Calculations on cubic HfO$_2$(110) on top of cubic InAs(110), coincidence cell 2 with r2SCAN+rVV10 yield a W$_{sep}$ of 0.788 J m-2, a shortest interatomic distance across the interface of 2.06 Å and a dipole-induced potential shift at the interface of -1.61 eV. Calculations on cubic Ti$_3$InN(110) on top of TiO$_2$(101) [I4$_1$/amd] with r2SCAN+rVV10 (remark: this method failed a lab check: work of separation) yield a W$_{sep}$ of 2.91 J m-2. Calculations on tetragonal Hf$_3$Ge(100) on top of cubic Cu(100) with r2SCAN+rVV10 yield a W$_{sep}$ of 3.51 J m-2, a shortest interatomic distance across the interface of 2.48 Å and a contact potential difference Φ(Hf$_3$Ge) − Φ(Cu) of -0.88 eV. Calculations on hexagonal V$_2$AlC(0001) on top of cubic Cu$_2$O(111) with r2SCAN+rVV10 (remark: this method failed a lab check: work of separation) yield a W$_{sep}$ of 4.57 J m-2. Calculations on the Os(0001)–TaN-terminated TaN(0001) (ε-TaN structure) interface with r2SCAN+rVV10 yield a W$_{sep}$ of 3.10 J m-2, a work of adhesion W$_{ad}$ (at most 2γ_metal) of 3.10 J m-2, a Young contact angle θ$_Y$ of 99 ° and an interfacial distance of 2.03 Å. With r2SCAN+rVV10, we obtain for I-4 ZnAl2Se4(100) on C2/c Y2MoO6(100) a W$_{sep}$ of 1.23 J m-2, a shortest interatomic distance across the interface of 1.82 Å and a dipole-induced potential shift at the interface of 1.84 eV. Calculations on tetragonal Ag$_2$ZnSnS$_4$(001) on top of cubic BP(110) with r2SCAN+rVV10 yield a W$_{sep}$ of 0.565 J m-2, a shortest interatomic distance across the interface of 2.34 Å and a dipole-induced potential shift at the interface of 0.0106 eV. Calculations on trigonal BaSb$_2$O$_6$(11$\bar{2}$0) on top of cubic LiAlSi(100) with r2SCAN+rVV10 yield a W$_{sep}$ of 2.72 J m-2, a shortest interatomic distance across the interface of 1.61 Å and a dipole-induced potential shift at the interface of 0.48 eV.